DFT results

Task: estimate the r²SCAN result for Mn₆AlSi (No. 12).
Answer: mass density 6.02 g/cc, decomposition energy ΔE_d (compound minus competing phases) 31 meV/atom, cohesion energy 3.66 eV atom⁻¹ and DOS at the Fermi level 0.51 per eV per atom

Task: estimate the r2SCAN+rVV10 result for SiP₂N₄S (No. 59).
Answer: mass density 2.38 g/cc, decomposition energy ΔE_d (compound minus competing phases) 309 meV/atom and cohesion energy 4.64 eV atom⁻¹

Q: What does r²SCAN give for Hf₃AlO (No. 63)?
A: The mass density is 11.66 g/cc, the decomposition energy ΔE_d (compound minus competing phases) is 54 meV/atom, the cohesion energy is 6.41 eV atom⁻¹ and the DOS at the Fermi level is 0.47 per eV per atom.

Q: What does r2SCAN+rVV10 give for YPtBi (F-43m)?
A: The mass density is 11.01 g/cc, the decomposition energy ΔE_d (compound minus competing phases) is -160 meV/atom, the cohesion energy is 5.49 eV atom⁻¹ and the DOS at the Fermi level is 0.01 per eV per atom.

Task: estimate the r2SCAN+D4 result for hexagonal GeSb₂Te₄ (No. 166).
Answer: mass density 6.29 g/cc and decomposition energy ΔE_d (compound minus competing phases) 12 meV/atom
In experiments on GeSb2Te4 (R-3m), the density is 6.467 g/cm³ (stable, layered, calculated from lattice parameters).

Q: What does r²SCAN give for L12 CrPt₃ (No. 221) (+1.5% biaxial strain parallel to (110))?
A: The mass density is 17.57 g/cc, the mean nearest-neighbour distance is 2.723 Å, the minimum distance from Pt to its nearest neighbors is 2.723 Å, the longest Pt bond length in the first coordination shell is 2.796 Å and the perpendicular strain ε_⊥ along the (110) normal is -1.185 %.

Task: estimate the r²SCAN result for Ag₂HgMoS₄ (No. 121).
Answer: mass density 5.49 g/cc, decomposition energy ΔE_d (compound minus competing phases) 208 meV/atom, cohesion energy 3.22 eV atom⁻¹ and DOS at the Fermi level 0.21 per eV per atom

Task: estimate the r²SCAN result for YZn3P3 (P63/mmc).
Answer: mass density 4.64 g/cc

Task: estimate the r2SCAN+U result for Ti2V4O9 (P-1).
Answer: mass density 4.77 g/cc and decomposition energy ΔE_d (compound minus competing phases) 31 meV/atom

Task: estimate the r²SCAN result for Gd₂RuCd (No. 123).
Answer: mass density 9.36 g/cc, decomposition energy ΔE_d (compound minus competing phases) -29 meV/atom, cohesion energy 4.19 eV atom⁻¹ and DOS at the Fermi level 0.68 per eV per atom

Task: estimate the r²SCAN result for Ti₃Ge (No. 194) (NM calculation).
Answer: mass density 5.64 g/cc, cohesion energy 4.92 eV atom⁻¹ and DOS at the Fermi level 0.902 per eV per atom

Q: What does r2SCAN+rVV10 give for amorphous Bi39Zr24Ba10Te27 oxide (remark: a learned potential made the glass)?
A: The ρ is 6.449 g/cc, the E-modulus is 46.708 GPa, the ⟨CN_cation⟩ is 5.212, the bond length (mean) is 2.240 Å and the formation energy per atom is -2.029 eV atom⁻¹.

Q: What does r2SCAN+rVV10 give for TaVS₄ (No. 10)?
A: The mass density is 5.10 g/cc.

Task: estimate the r2SCAN+rVV10 result for amorphous As37Sb22Te41 (remark: a learned potential made the glass).
Answer: ρ 5.56 g/cc

Q: What does r²SCAN give for RuSbAs (No. 31)?
A: The mass density is 8.61 g/cc, the decomposition energy ΔE_d (compound minus competing phases) is 23 meV/atom and the cohesion energy is 4.25 eV atom⁻¹.
As measured, RuSbAs (loellingite, Pnnm) has a density of 8.45 g/cm³ (298 K).

Task: estimate the a learned potential result for amorphous Si80Al20 oxynitride with 10% N.
Answer: ρ 2.374 g/cc, number density 71.156 atoms/nm³ and ⟨CN_cation⟩ 4.017